First-principles data

scheelite-type BaMoO4 (space group I41/a) by rev-vdW-DF2 => cell volume (24 atoms) 401.0 Å³
CdBiO2Br (space group P21/m, monoclinic) by DFT (PBEsol) => volume of the conventional unit cell 199.1 Å³, number of formula units Z 2
Hf2ZrVN4 (space group Pmm2, orthorhombic) by DFT (r2SCAN) => unit-cell volume (8 atoms) 88.29 Å³
ZrGeO4 (space group Cmmm) by revPBE => unit cell volume (Z = 2) 141.5 Å³, volume per atom 11.79 Å³
Sc4PtAu3 (space group Pmm2, orthorhombic) by DFT (r2SCAN) => volume of the conventional unit cell (8 atoms) 156.9 Å³
Fe5Sn (space group Cmmm, orthorhombic) by PET-OMat-S (machine-learned potential) => volume of the unit cell (Z = 2) 157.8 Å³
rock-salt LiI by LAK => cell volume V (Z = 4) 227.7 Å³
Mn5CuGe2 (space group Amm2) by DFT (r2SCAN) => conventional cell volume 227.1 Å³, number of formula units Z 2
Mo by OFR2 => unit-cell volume (2 atoms) 30.88 Å³, volume per atom 15.44 Å³
ordered Ba0.5Ca0.5InSn (space group P-3m1, trigonal) by DFT (r2SCAN) => unit-cell volume 194.6 Å³, number of atoms in the cell 6, volume per atom 32.43 Å³
NbMoSSe3 (space group P3m1, trigonal) by PBE+D3(BJ) => unit cell volume 118.6 Å³, number of formula units Z 1, volume per atom 19.77 Å³
In5Sb3S3 (space group Pmm2, orthorhombic) by PET-OMat-S (machine-learned potential) => unit cell volume 380.9 Å³, number of formula units Z 1